Simulation summary

r2SCAN with spin–orbit coupling predicts that AgIrF6 in I-4m2 (remark: may be wrong, to judge by measurements) has a magnetic anisotropy constant of -157 MJ/m³ and a magnetic anisotropy energy of -120 meV per magnetic atom.
phonons at Γ and the response to a field (r2SCAN+rVV10) predicts that orthorhombic SrBiO2Cl in Cmcm has a static permittivity, as AMSET was given it of 12.7 and a polar phonon's effective energy of 37 meV.
r2SCAN+rVV10 gives orthorhombic BaAu2SiS4 in I222 (at 600 K) a lattice thermal conductivity (a) of 1.3 W/(m K), a lattice thermal conductivity (b) of 0.39 W/(m K) and a lattice thermal conductivity (c) of 0.70 W/(m K).
PBEsol predicts that nitrogen-site phosphorus (P(N)) in pyrite-type GeN2 in Pa-3 (1 in 16) has a substitution energy of 2.38 eV.